vdW-DF predicts that a (112̄0) slab of PdIr₂Fe (space group R3̄m) (film thickness 6.7 Å) has a DOS within ~0.2 eV of E_F of 1.317 states/eV per atom, a near-E_F spin polarization of 4.70 % and a largest local spin magnetic moment μ_spin of 2.934 μ_B.

SCAN predicts that γ-molybdenum monocarbide (-1% uniaxial strain parallel to [11̄00]) has a DOS within ~0.2 eV of E_F of 0.195 states/eV per atom, an average v_F of 5.817 10⁵ m/s, a strain energy per atom of 1.666 meV atom⁻¹ and a uniaxial stress (+ tensile, − compressive) of -5.920 GPa.

r²SCAN predicts that indium monobismuthide (space group P4/nmm) (remark: doubtful: it relaxed to a cell whose proportions differ from the given one's by over 8%) has a DOS within ~0.2 eV of E_F of 0.248 states/eV per atom and an average v_F of 6.580 10⁵ m/s.

r²SCAN gives VZr₃ (space group Cmcm) a DOS within ~0.2 eV of E_F of 1.153 states/eV per atom.

PBEsol gives ZrNb2N (space group P4/nmm) (remark: doubtful: the average over energy may be far from the value at the Fermi level itself, and can even change the other way) a DOS within ~0.2 eV of E_F of 0.740 states/eV per atom.

WC predicts that ZrHfCu (space group P4/nmm) has a DOS within ~0.2 eV of E_F of 0.608 states/eV per atom.

LAK gives LiIrBi2O6 (space group R3) (-1.2% biaxial strain in the (11-20) plane) a DOS within ~0.2 eV of E_F of 0.425 states/eV per atom.

LDA gives ZrCaP₂ (space group R3̄m) a DOS within ~0.2 eV of E_F of 0.164 states/eV per atom and an average v_F of 6.277 10⁵ m/s.

PBEsol predicts that Ni2Pd2SbAs (space group P4mm) has a DOS within ~0.2 eV of E_F of 0.775 states/eV per atom.

PBEsol predicts that Ge₃Si₄C₃ (space group R3m) (at the lattice parameters of Sn₃Si₄C₃) (remark: doubtful) has a DOS within ~0.2 eV of E_F of 0.149 states/eV per atom.

r²SCAN gives Hf2RuRh (space group Fm-3m) a DOS within ~0.2 eV of E_F of 0.735 states/eV per atom, a shear modulus (VRH average) of 52.61 GPa, an aggregate Young's modulus Y (VRH) of 145.2 GPa, a stiffness matrix element C11 of 245.6 GPa, a stiffness matrix element C12 of 180.6 GPa and a stiffness matrix element C44 of 72.63 GPa.

LDA (VWN) predicts that ZrTaFe2 (space group P4/mmm) (on the lattice of ZrTaRu2) has a DOS within ~0.2 eV of E_F of 0.896 states/eV per atom, an average v_F of 2.635 10⁵ m/s, a near-E_F spin polarization of 52.58 % and a largest local spin magnetic moment μ_spin of 0.796 μ_B.